First-principles data

Compound	Space group	System	Functional	Remark	Result
YSeF	P21/m	O_{F}, atomic position 2e: 0.55, 0.25, 0.04	HSE06	-	(0/−) CTL above the VBM 0.04 eV; (0/−) CTL below the CBM 3.01 eV
Sn3SrSe4	Pm	-	r²SCAN+rVV10 and r²SCAN	signs depend on the cell's orientation	piezoelectric stress coefficient e11 -0.29 C m⁻²; piezoelectric stress coefficient e12 0.12 C m⁻²; piezoelectric stress coefficient e13 0.17 C m⁻²; piezoelectric stress coefficient e15 -0.36 C m⁻²; piezoelectric stress coefficient e24 -0.49 C m⁻²; piezoelectric stress coefficient e26 -0.13 C m⁻²
BaSbO3	R3	same cell size and shape as BaBiO3	HSE06	-	lowest zone-centre optic mode frequency (negative when imaginary) -116.7 cm^-1
LaRh3Si7	R-3c	-	r2SCAN	-	ε″ (interband, 3 eV) 22; ε″ (interband, 5 eV) 16
SrLa4Bi5	Immm	-	r²SCAN+rVV10	-	Vzz at the Sr nucleus -1.58 ×10²¹ V/m²; strontium electric field gradient (EFG) asymmetry parameter 0.42; modulus of the strontium nuclear quadrupole coupling e²Qq/h 11.7 MHz; highest-frequency Sr NQR line 1.92 MHz
Zn–Sn–Ge–W–O glass (17.2 at.% Zn, 8.6 at.% Sn, 6.3 at.% Ge, 5.2 at.% W and 62.7 at.% O)	-	-	r²SCAN+rVV10	a learned potential made the glass; this method failed its lab check; its conductivities tend to be low	kAF (T = 300 K) 0.660 W/m·K; thermal diffusivity a (T = 300 K) 0.272 mm²/s
Pt2PdTi(221)	P4/mmm	-	r2SCAN	-	vacuum work function 4.71 eV
C12H12FNO3	P-1	-	r²SCAN+rVV10 shifted to the HSE06 gap	-	calculated blueshift of the absorption onset from the bandgap 0.00 eV; direct absorption onset at α = 10 μm⁻¹ 3.25 eV; α_direct at λ = 589 nm 0.00 per μm; ideal solar cell efficiency for a 0.5 μm thick absorber with direct absorption only 2.8 %
Ni2Ba2ClF7	P21/m	-	r²SCAN+U	-	incompressibility 68 GPa
Pm-3m Ca3SnO(110) covered by I-42d AgInS2(110)	-	-	r²SCAN+rVV10	-	work of separation W_sep 1.60 J/m^2; shortest distance across the interface 2.63 angstrom; potential step due to the interface dipole 2.70 eV
NiCa4S6	R-3c	-	r2SCAN	-	formation enthalpy -1.72 eV/atom
Ni2CaP2	P4/nmm	-	r2SCAN	-	real permittivity ε′ at 633 nm -4.7; absorptive part ε2 of the complex permittivity for 633 nm light 11